| formula | space group | method | result |
|---|---|---|---|
| magnesium chromium sulfide (MgCr₄S₈) | R3m, no. 160 | DFT (r2SCAN) | rigidity modulus 34.1 GPa; Young's modulus (Y) 86.1 GPa; Poisson's ratio σ 0.26; volumetric mass density 3.41 g/cc; bulk modulus under hydrostatic loading 60.5 GPa; universal anisotropy index A^U 0.14 |
| V₂O₂F₃ | P1̄, no. 2 | r2SCAN+U | rigidity modulus 62.6 GPa; Young's modulus (Y) 159 GPa; Poisson's ratio σ 0.27; volumetric mass density 4.19 g/cc; bulk modulus under hydrostatic loading 112 GPa; universal anisotropy index A^U 1.4 |
| ordered TiTa₀.₅Nb₁.₅ | P1̄, no. 2 | DFT (r2SCAN) | rigidity modulus 38.3 GPa; Young's modulus (Y) 106 GPa; Poisson's ratio σ 0.39; volumetric mass density 8.69 g/cc; bulk modulus under hydrostatic loading 155 GPa; universal anisotropy index A^U 0.43 |
| NaCu3Os4O12 | Im-3 | r2SCAN+U | rigidity modulus 89.5 GPa; Young's modulus (Y) 239 GPa |
| HfZr₂PdCu₂Al₃ | Amm2, no. 38 | DFT (r2SCAN) | rigidity modulus 77.6 GPa; Young's modulus (Y) 197 GPa; Poisson's ratio σ 0.27; volumetric mass density 7.44 g/cc; bulk modulus under hydrostatic loading 140 GPa; universal anisotropy index A^U 0.38 |
| lithium manganese titanium oxide (Li₈Mn₃Ti₄O₁₅) | Cmc2₁, no. 36 | r2SCAN+U | rigidity modulus 52 GPa; Young's modulus (Y) 135 GPa |
| Tm2Ni2Sn | P4/mbm | DFT (r2SCAN) | rigidity modulus 40.9 GPa; Young's modulus (Y) 108 GPa; Poisson's ratio σ 0.32; volumetric mass density 10.2 g/cc; bulk modulus under hydrostatic loading 99.3 GPa; universal anisotropy index A^U 0.41 |
| intermetallic CrRhPd₆ | P4/mmm, no. 123 | DFT (r2SCAN) | rigidity modulus 67.5 GPa; Young's modulus (Y) 180 GPa; Poisson's ratio σ 0.33; volumetric mass density 11.2 g/cc; bulk modulus under hydrostatic loading 181 GPa; universal anisotropy index A^U 1.0 |